Computed values

* Ag2ScAlSe4 (space group Pmn21): r²SCAN+rVV10 stiffness coefficient c44 10.5 GPa, stiffness coefficient c55 7.5 GPa, stiffness coefficient c66 6.5 GPa
* AgCuAl2Se4 (space group I-42m), N on Se's site: r²SCAN with HSE06 band edges (remark: further charges may be stable) zero-phonon line for electron capture in charge state 0 1.25 eV, Franck–Condon shift for electron capture at charge 0 0.15 eV, average phonon energy ⟨ħω⟩ for electron trapping at a defect of charge 0 53 meV, lower bound to the Huang-Rhys S factor for electron capture at a centre in charge state 0 2.8, classical CC-diagram barrier to nonradiative electron trapping by a defect of charge 0 2.00 eV, Eem (radiative e⁻ capture, initial charge 0) 1.10 eV
* RbLiBr2 (space group Immm): WC (remark: doubtful) hole effective mass mh* harmonically averaged over directions 1.189 m₀
* ZrBe (space group Cmcm): r2SCAN meta-GGA closest Be–Be contact distance 2.24 Å, shortest Zr–Be bond length 2.69 Å
* V4Mn4Co (space group I4/mmm): r2SCAN meta-GGA (remark: doubtful) calculated density 6.842 g/cm3, average distance from each atom to its closest neighbor 2.517 Å, unit-cell parameter a 8.751 Å, lattice parameter c 3.058 Å, average Mn-site bond length (12 nearest neighbors) 2.674 Å
* CsCaAs (space group P4/nmm): DFT (PBEsol) min. optical phonon freq. at Γ (imag. as negative) 45.16 cm^-1, orientationally averaged electronic relative permittivity εr,∞ 6.289, n∞ (orientational average) 2.508
* Rb3LiNp3Se8 (space group R-3m): r²SCAN+rVV10 E_above_hull 54 meV/atom, atomization energy per atom 4.26 eV atom⁻¹, calculated density 5.59 g/cm3, formation enthalpy with spin-orbit coupling -1.555 eV atom⁻¹
* LuCo3B2 (space group P6/mmm): optB86b-vdW longitudinal sound velocity 6.39 km s⁻¹, shear wave velocity 3.69 km s⁻¹, Debye temperature 556 K [measured: Debye temperature = 476 K (calorimetric, specific heat)]